Formula, Space group, Theory, Result
ZnInGaTe3S, P1, r2SCAN+rVV10, effective mass of holes at an angle of 7° to [11−1] 0.27 m₀; hole effective mass at 22° from the normal to the bc plane 0.76 m₀; effective mass of holes at an angle of 24° to [011] 2.8 m₀
monoclinic C2H7N3S, P2_1/c, r2SCAN+rVV10, hole effective mass along the b axis 4.2 m₀; m_h at 12° to [001] 4.6 m₀; hole effective mass at 12° from the normal to the bc plane 9.4 m₀
BaSrCdAsP, Cmc21, r2SCAN+rVV10, "m*_h,a 0.30 m₀; hole effective mass along the b axis 0.63 m₀; hole effective mass along c 1.0 m₀"
tetragonal Ba2CaCu2CdO6, P4/mmm, r2SCAN, in-plane (ab) hole effective mass 0.32 m₀
tetragonal Cs4InBr5, I4, r2SCAN+rVV10, in-plane (ab) hole effective mass 26 m₀; hole effective mass along c 0.62 m₀
triclinic C13H10O5, P-1, r2SCAN+rVV10, effective mass of holes at an angle of 6° to [1−11] 4.2 m₀; effective mass of holes at an angle of 7° to [1−1−1] 35 m₀
C14H20O2S, P1, r2SCAN+rVV10, effective mass of holes at an angle of 7° to [110] 2.2 m₀; hole effective mass at 23° from the normal to the bc plane 32 m₀
triclinic Mn4SnH2Si4B2O18, P-1, r2SCAN+U, hole effective mass at 19° from the normal to the bc plane 5.0 m₀; effective mass of holes at an angle of 18° to [11−1] 15 m₀; m_h at 19° to [001] 21 m₀
monoclinic Pu(OH)2Cl, P2_1/m, r2SCAN, hole effective mass along the b axis 36 m₀
triclinic C22H16Cl2N6O4, P-1, r2SCAN+rVV10, hole effective mass perpendicular to the bc plane 9.2 m₀; effective hole mass along a direction 5 degrees from the crystallographic b axis 29 m₀
monoclinic KSmP2S6, P2_1, r2SCAN, effective mass of holes at an angle of 3° to [10−1] 1.2 m₀; hole effective mass along the b axis 4.7 m₀; effective mass of holes at an angle of 21° to [101] 8.1 m₀
triclinic C8H9BF5NS, P-1, r2SCAN+rVV10, "m*_h,a 3.0 m₀"